First-principles data

- Na3Ba2YbBiSb2 (No. 38): r2SCAN+rVV10 quadrupole coupling size (Bi) 141 MHz, highest NQR line (Bi) 23.5 MHz, field gradient Vzz (Sb) 2.86 ×10²¹ V/m², field gradient's asymmetry (Sb) 0.35, quadrupole coupling size (Sb) 37.6 MHz, highest NQR line (Sb) 11.0 MHz
- Ti4Ga2AlGe5 (No. 119): r²SCAN quadrupole coupling size (Al) 5.14 MHz, highest NQR line (Al) 1.54 MHz
- LaYMn2Si2 (No. 99): r²SCAN formation energy -0.62 eV per atom
- ordered Sr0.5Ca2.5P2 (No. 12): r2SCAN+rVV10 shear modulus 20.2 GPa, Young's modulus 51.6 GPa, Poisson ratio 0.28, density 2.52 g/cm³, hydrostatic bulk modulus 30.0 GPa, universal anisotropy index 5.2